r2SCAN+U with independent particles and r2SCAN+U's gap run on YMoO3 (Pnma) finished: Abbe number = 20.5, spread of the onset of absorption between polarisations = 0.09 eV, electronic permittivity by independent particles = 4.97, absorption coefficient at 589 nm = 0.00 per μm, limiting solar efficiency of a film 50 nm thick = 0.6 %